DFT results

formula	space group	functional	remark	formation energy from the elements [eV per atom]	experiment
MgCo2AsP	Cm	PBEsol	doubtful: it relaxed to a cell whose proportions differ from the given one's by over 8%	-0.50	-
K2TlAlF6	R-3	r2SCAN	-	-3.18	-
Ca6Co5O15	C2	r2SCAN+U	-	-2.13	-
Na4Cl	R-3m	r2SCAN	-	-0.77	-
CoNiZn2	P4/mmm	r2SCAN	-	-0.09	-
Y3Sc	Cmcm	r2SCAN	-	0.03	-
CdHg4SSeTe3	Cm	optPBE-vdW	-	-0.18	-
Ca2Tl3InN	R3m	r2SCAN	-	-0.45	-
Hf8W	I4/mmm	vdW-DF3-opt1	-	0.13	-
YCl3 (yttrium chloride)	C2/m	HSE06+D3	-	-2.59	formation enthalpy = -1000 kJ/mol, or -2.5911 eV/atom (single crystal, 298 K)
effenbergerite (Han blue)	-	r2SCAN	-	-2.81	-
Cr2AlC	R-3m	r2SCAN	-	-0.08	-
ordered In0.75Ga0.25Se0.75S0.25	R3m	vdW-DF2	doubtful: it includes the strain energy of another functional's geometry	-0.47	-
BaCu2Ni	R3m	OFR2	-	-0.03	-
Mn2ZrTaO8	Cmmm	r2SCAN+U	-	-2.70	-
Au3Mn2	I4/mmm	rev-vdW-DF2	not the ground state; doubtful: it includes the strain energy of another functional's geometry	0.00	-
Sr4RhCuZn2	P-6m2	r2SCAN+rVV10	-	-0.23	-
V4FeTe4	I4/m	r2SCAN	-	-0.35	-
Ir2TaGa	P4/mmm	r2SCAN	-	-0.64	-
Au8Si	I4/mmm	r2SCAN	-	0.10	-
Ca2Hf7O16	R-3	r2SCAN	-	-3.74	-
Mg3ZnCd2S4Se2	P1	r2SCAN-L	doubtful: it includes the strain energy of another functional's geometry	-1.17	-
RhPd6Ag	P4/mmm	r2SCAN	-	0.02	-
BaCu2Si	R-3m	r2SCAN	-	-0.29	-